Simulation summary

Calculations on Ag3SiS4 (space group I-42m, No. 121) with r2SCAN yield a n(Ag 4d) per atom summed over filled states of 9.8, a band center ε_4d − E_F of occupied Ag states of -3.32 eV, a n(Si 3p) per atom summed over filled states of 2.2, a n(S 3p) per atom summed over filled states of 4.8 and a band center ε_3p − E_F of occupied S states of -3.13 eV.
Calculations on Ti2CuAl3 (space group R-3m) with r2SCAN yield a n(Ti 3d) per atom summed over filled states of 2.9, a band center ε_3d − E_F of occupied Ti states of -1.38 eV, a n(Cu 3d) per atom summed over filled states of 9.7, a band center ε_3d − E_F of occupied Cu states of -3.91 eV, a n(Al 3p) per atom summed over filled states of 2.6 and a band center ε_3p − E_F of occupied Al states of -3.54 eV.
Calculations on Ti3Pt2Ga4 (space group C2/m, No. 12) with r2SCAN yield a n(Ga 4p) per atom summed over filled states of 2.4 and a band center ε_4p − E_F of occupied Ga states of -3.80 eV.
Calculations on MnO2 (space group R-3m, No. 166) with r2SCAN+U+rVV10 yield a n(Mn 3d) per atom summed over filled states of 4.8, a normalized first moment of the occupied Mn 3d projected density of states about the VBM of -3.84 eV, a n(O 2p) per atom summed over filled states of 4.8 and a normalized first moment of the occupied O 2p projected density of states about the VBM of -2.86 eV.